Q: What does DFT-r2SCAN give for orthorhombic CuGaSi2P4 (Pmn21)?
A: The crystallographic density D_x is 3.54 g/cc and the energy of cohesion is 4.03 eV per atom.

Q: What does r2SCAN+rVV10 give for orthorhombic Sr3Tl2Ge (Cmcm)?
A: The crystallographic density D_x is 6.24 g/cc, the ΔE vs. competing phases is 25 meV atom⁻¹, the energy of cohesion is 3.01 eV per atom and the DOS at E_F is 0.31 per eV per atom.

Task: estimate the r2SCAN+U result for orthorhombic CsFe2F7 (Cmcm).
Answer: crystallographic density D_x 3.83 g/cc and ΔE vs. competing phases 11 meV atom⁻¹

Q: What does r2SCAN+U give for monoclinic CsCr(SO4)2 (C2/m)?
A: The crystallographic density D_x is 3.46 g/cc.

Task: estimate the DFT-r2SCAN result for Ta2AlC MAX phase (P63/mmc).
Answer: crystallographic density D_x 11.67 g/cc, ΔE vs. competing phases 5 meV atom⁻¹, energy of cohesion 7.37 eV per atom and DOS at E_F 0.31 per eV per atom
In the lab, it shows a density of 11.82 g/cm³ (theoretical density from lattice parameters).

Q: What does DFT-r2SCAN give for Ta2FeCo3Al2 (P-4m2)?
A: The crystallographic density D_x is 10.44 g/cc, the ΔE vs. competing phases is 27 meV atom⁻¹, the energy of cohesion is 5.66 eV per atom and the DOS at E_F is 0.36 per eV per atom.

Q: What does DFT-PBE give for hexagonal LiAlO2 (P63mc)?
A: The crystallographic density D_x is 3.29 g/cc, the ΔE vs. competing phases is 39 meV atom⁻¹ and the energy of cohesion is 5.50 eV per atom.
In the lab, LiAlO2 (γ, P41212) shows a density of 2.55 g/cm³.

Q: What does DFT-PBE give for tetragonal CsGaSe2 (I-4)?
A: The crystallographic density D_x is 4.50 g/cc, the ΔE vs. competing phases is 50 meV atom⁻¹ and the energy of cohesion is 3.09 eV per atom.

Task: estimate the DFT-r2SCAN result for triclinic BiB5O9 (P1).
Answer: crystallographic density D_x 3.12 g/cc, ΔE vs. competing phases 53 meV atom⁻¹ and energy of cohesion 6.25 eV per atom

Q: What does DFT-r2SCAN give for CsPd2As2 (P4/mmm)?
A: The crystallographic density D_x is 6.35 g/cc, the energy of cohesion is 3.37 eV per atom and the DOS at E_F is 0.84 per eV per atom.

Task: estimate the r2SCAN+U result for triclinic Co8O2(AsO6)(AsO4)2 (P-1).
Answer: crystallographic density D_x 5.43 g/cc and ΔE vs. competing phases 50 meV atom⁻¹
Measurements on Co8O2(AsO6)(AsO4)2 (cobalt aerugite, R-3m) find a density of 5.32 g/cm³ (single crystal, X-ray density).

Task: estimate the r2SCAN+U result for rhombohedral MnCO3 (R32).
Answer: crystallographic density D_x 3.61 g/cc
As measured, MnCO3 (hexagonal, R-3c) has a density of 3.7 g/cm³ (298 K).

Task: estimate the DFT-PBEsol result for L12 PdCu3 (Pm-3m) (+0.8% biaxial strain in the (001) plane).
Answer: crystallographic density D_x 10.06 g/cc, mean nearest-neighbour (NN) spacing 2.580 Å, shortest Cu–neighbor distance in the first coordination shell 2.580 Å, longest Cu–X distance (X = first-shell neighbor) 2.604 Å and strain perpendicular to the (001) plane -1.101 %

Q: What does r2SCAN+U+rVV10 give for orthorhombic Rb2CuMnCl6 (Cmcm)?
A: The crystallographic density D_x is 3.51 g/cc, the ΔE vs. competing phases is 7 meV atom⁻¹ and the DOS at E_F is 0.10 per eV per atom.

Task: estimate the r2SCAN+rVV10 result for trigonal Sn3Se2S4 (P-3m1).
Answer: crystallographic density D_x 4.91 g/cc and energy of cohesion 3.61 eV per atom

Task: estimate the r2SCAN+rVV10 result for monoclinic Zn2(NH2)Cl3 (C2).
Answer: crystallographic density D_x 3.14 g/cc and energy of cohesion 3.13 eV per atom

Q: What does DFT (LDA) give for orthorhombic Ca3Pt (Cmcm)?
A: The crystallographic density D_x is 4.67 g/cc and the DOS at E_F is 0.37 per eV per atom.

Task: estimate the DFT-r2SCAN result for tetragonal YRh2GeSi (P4/nmm).
Answer: crystallographic density D_x 7.82 g/cc, energy of cohesion 5.78 eV per atom and DOS at E_F 0.468 per eV per atom

Task: estimate the r2SCAN+U result for orthorhombic LiV2O4 (Imma).
Answer: crystallographic density D_x 4.07 g/cc

Task: estimate the DFT-r2SCAN result for hexagonal Nb2Ni3Ga (P63/mmc).
Answer: crystallographic density D_x 8.96 g/cc, energy of cohesion 5.28 eV per atom and DOS at E_F 0.90 per eV per atom

Task: estimate the DFT-r2SCAN result for cubic PaSi3 (Pm-3m).
Answer: crystallographic density D_x 7.58 g/cc, ΔE vs. competing phases 50 meV atom⁻¹, energy of cohesion 5.44 eV per atom and DOS at E_F 0.59 per eV per atom

Task: estimate the PBE+D3(BJ) result for periclase (MgO).
Answer: crystallographic density D_x 3.594 g/cc and cell length a 4.208 Å
Experiment gives MgO (Fm-3m) a density of 3.58 g/cm³ (periclase, 298 K) and a = 4.2 Å (periclase, fully sintered).

Task: estimate the DFT-r2SCAN result for Rb2NaLuF6 (Fm-3m).
Answer: crystallographic density D_x 4.77 g/cc and energy of cohesion 4.79 eV per atom

Task: estimate the DFT-r2SCAN result for Nb2Co (I4/mcm).
Answer: crystallographic density D_x 8.80 g/cc, ΔE vs. competing phases -9 meV atom⁻¹, energy of cohesion 5.96 eV per atom and DOS at E_F 0.83 per eV per atom

Q: What does r2SCAN+rVV10 give for MgPdTe (F-43m)?
A: The crystallographic density D_x is 6.75 g/cc, the ΔE vs. competing phases is 30 meV atom⁻¹, the energy of cohesion is 3.64 eV per atom and the DOS at E_F is 0.03 per eV per atom.

Q: What does DFT-r2SCAN give for monoclinic Ca2C3 (C2/m)?
A: The crystallographic density D_x is 2.65 g/cc and the energy of cohesion is 5.68 eV per atom.

Task: estimate the r2SCAN+rVV10 result for TlPt2S3 (R-3m).
Answer: crystallographic density D_x 8.76 g/cc, ΔE vs. competing phases 6 meV atom⁻¹ and energy of cohesion 4.49 eV per atom

Task: estimate the DFT-PBE result for Li2RhSi3 (P63/mmc).
Answer: crystallographic density D_x 3.89 g/cc, ΔE vs. competing phases -59 meV atom⁻¹, energy of cohesion 4.25 eV per atom and DOS at E_F 0.26 per eV per atom

Q: What does DFT-r2SCAN give for monoclinic EuTiO3Cl (C2/m)?
A: The crystallographic density D_x is 5.09 g/cc, the ΔE vs. competing phases is -10 meV atom⁻¹ and the energy of cohesion is 5.91 eV per atom.

Q: What does r2SCAN+rVV10 give for 4Hb-TaS2?
A: The crystallographic density D_x is 7.05 g/cc, the ΔE vs. competing phases is 11 meV atom⁻¹, the energy of cohesion is 6.03 eV per atom and the DOS at E_F is 0.52 per eV per atom.
In the lab, TaS2 (phase not stated) shows a cohesive energy of 5.87 eV per atom. In the lab, TaS2 (trigonal) shows a density of 7.16 g/cm³ (powder, x-ray diffraction).

Q: What does DFT-PBEsol give for cubic NbTaMo2 (Fm-3m)?
A: The crystallographic density D_x is 11.86 g/cc, the mean nearest-neighbour (NN) spacing is 2.767 Å, the cell length a is 6.390 Å and the ⟨d⟩ from the Ta site to its 8 NNs is 2.767 Å.

Task: estimate the DFT-r2SCAN result for Sc9B3In2Sn (P-3m1).
Answer: crystallographic density D_x 4.257 g/cc, mean nearest-neighbour (NN) spacing 2.529 Å, cell length a 6.612 Å, c 8.092 Å, average distance d_avg from In to the 12 nearest atoms 3.304 Å and average distance d_avg from Sn to the 12 nearest atoms 3.308 Å